[r2SCAN with spin–orbit coupling] BaHfSi3O9 (space group P-6c2), p-type transport: Seebeck coefficient at 900 K and a carrier concentration of 1e+18 cm⁻³ = 798 uV/K, Seebeck coefficient at 900 K and a carrier concentration of 1e+19 cm⁻³ = 600 uV/K, Seebeck coefficient at 900 K and a carrier concentration of 1e+20 cm⁻³ = 401 uV/K, Seebeck coefficient at 900 K and a carrier concentration of 1e+21 cm⁻³ = 203 uV/K
[HSE06 with spin–orbit coupling] Sb2Te2Se (space group R3m), conduction-band electrons: Seebeck coefficient at 900 K and a carrier concentration of 1e+19 cm⁻³ = -189 uV/K, Seebeck coefficient at 900 K and a carrier concentration of 1e+20 cm⁻³ = -201 uV/K, Seebeck coefficient at 900 K and a carrier concentration of 1e+21 cm⁻³ = -117 uV/K